Simulation summary

When CaIr5Zn7 intermetallic [Imm2] is calculated with r²SCAN, the bulk resistivity times mean free path along the axis where the product is largest is 34.7 ×10⁻¹⁶ Ω m². When BaMg2AgGe [I4mm] is calculated with r²SCAN, the bulk resistivity times mean free path along the axis where the product is largest is 19.8 ×10⁻¹⁶ Ω m². We ran r²SCAN on Ba2Pd4Sn3 [Cmce] and found that its bulk resistivity times mean free path along the axis where the product is largest is 29.7 ×10⁻¹⁶ Ω m². When WNi2Rh6 intermetallic [C2/m] is calculated with r²SCAN, the bulk resistivity times mean free path along the axis where the product is largest is 10.4 ×10⁻¹⁶ Ω m² and the current spin polarisation P is -6 %. When Y3ScRu4 intermetallic [P4/mmm] is calculated with r²SCAN, the bulk resistivity times mean free path along the axis where the product is largest is 11.2 ×10⁻¹⁶ Ω m². We ran r²SCAN on Fe2Ni3 intermetallic [Fdd2] and found that its bulk resistivity times mean free path along the axis where the product is largest is 13.1 ×10⁻¹⁶ Ω m² and its current spin polarisation P is 90 %. We ran r²SCAN on Ni2Rh6Pd intermetallic [C2/m] and found that its bulk resistivity times mean free path along the axis where the product is largest is 7.76 ×10⁻¹⁶ Ω m² and its current spin polarisation P is -27 %. We ran r²SCAN+rVV10 on Ge3SbSe6 [P21/m] and found that its bulk resistivity times mean free path along the axis where the product is largest is 943 ×10⁻¹⁶ Ω m². We ran r²SCAN on BaPd2In intermetallic [R-3m] and found that its bulk resistivity times mean free path along the axis where the product is largest is 50.9 ×10⁻¹⁶ Ω m². We ran r²SCAN on Cu5AgAl2 [Pbam] and found that its bulk resistivity times mean free path along the axis where the product is largest is 8.37 ×10⁻¹⁶ Ω m². We ran r²SCAN on V2FePd6 [Fmmm] and found that its bulk resistivity times mean free path along the axis where the product is largest is 24.8 ×10⁻¹⁶ Ω m². We ran r²SCAN on Ca2Cu5Ga4 intermetallic [Fmmm] and found that its bulk resistivity times mean free path along the axis where the product is largest is 18.5 ×10⁻¹⁶ Ω m². We ran r²SCAN on magnesium titanium tantalum nitride (Mg4TiTa3N8) [R-3m] and found that its bulk resistivity times mean free path along the axis where the product is largest is 36.1 ×10⁻¹⁶ Ω m². We ran r²SCAN on Sr12Pd5In intermetallic [Immm] and found that its bulk resistivity times mean free path along the axis where the product is largest is 41.4 ×10⁻¹⁶ Ω m² and its current spin polarisation P is -1 %. When MnCoAl2 intermetallic [P4/mmm] is calculated with r²SCAN, the bulk resistivity times mean free path along the axis where the product is largest is 16.8 ×10⁻¹⁶ Ω m² and the current spin polarisation P is -13 %. When LaPd2ZnGa intermetallic [I-4m2] is calculated with r²SCAN, the bulk resistivity times mean free path along the axis where the product is largest is 21.8 ×10⁻¹⁶ Ω m². We ran r²SCAN on CaIrZn intermetallic [Imma] and found that its bulk resistivity times mean free path along the axis where the product is largest is 17.5 ×10⁻¹⁶ Ω m². We ran r²SCAN on TaNb2Sb [P42/mmc] and found that its bulk resistivity times mean free path along the axis where the product is largest is 33.3 ×10⁻¹⁶ Ω m². We ran r²SCAN on BS3Zr4 [Cmmm] and found that its bulk resistivity times mean free path along the axis where the product is largest is 29.3 ×10⁻¹⁶ Ω m². We ran r²SCAN on LaIn2 intermetallic [Imma] and found that its bulk resistivity times mean free path along the axis where the product is largest is 31.2 ×10⁻¹⁶ Ω m² and its current spin polarisation P is 18 %. When Ba4SrAu4 [C2/m] is calculated with r²SCAN, the bulk resistivity times mean free path along the axis where the product is largest is 33.1 ×10⁻¹⁶ Ω m². When As3Bi2La6Te [C2/m] is calculated with r²SCAN+rVV10, the bulk resistivity times mean free path along the axis where the product is largest is 50.5 ×10⁻¹⁶ Ω m². When Sc3Ag4Zn4 [Immm] is calculated with r²SCAN, the bulk resistivity times mean free path along the axis where the product is largest is 31.8 ×10⁻¹⁶ Ω m². When barium lanthanum rhodium oxide (Ba3LaRh2O9) [P-3m1] is calculated with r²SCAN, the bulk resistivity times mean free path along the axis where the product is largest is 71.9 ×10⁻¹⁶ Ω m² and the current spin polarisation P is -100 %. We ran r²SCAN on Pd3CuAu2 [Cmmm] and found that its bulk resistivity times mean free path along the axis where the product is largest is 12.8 ×10⁻¹⁶ Ω m². We ran r²SCAN on Ta11Nb [Cmmm] and found that its bulk resistivity times mean free path along the axis where the product is largest is 5.75 ×10⁻¹⁶ Ω m². We ran r²SCAN on nickel platinum antimonide (Ni2PtSb6) [P-31m] and found that its bulk resistivity times mean free path along the axis where the product is largest is 44.6 ×10⁻¹⁶ Ω m². We ran r²SCAN+rVV10 on GeSi3Te4Y8 [R-3m] and found that its bulk resistivity times mean free path along the axis where the product is largest is 104 ×10⁻¹⁶ Ω m². When La4NS2Se [P2/m] is calculated with r²SCAN, the bulk resistivity times mean free path along the axis where the product is largest is 30.4 ×10⁻¹⁶ Ω m². When CaPd2Zn2 [I4/mmm] is calculated with r²SCAN, the bulk resistivity times mean free path along the axis where the product is largest is 17.1 ×10⁻¹⁶ Ω m². We ran r²SCAN on HfZr5In4 intermetallic [P4/mmm] and found that its bulk resistivity times mean free path along the axis where the product is largest is 37.3 ×10⁻¹⁶ Ω m². When samarium palladium arsenide (SmPd2As2) [I4/mmm] is calculated with r²SCAN, the bulk resistivity times mean free path along the axis where the product is largest is 21.5 ×10⁻¹⁶ Ω m².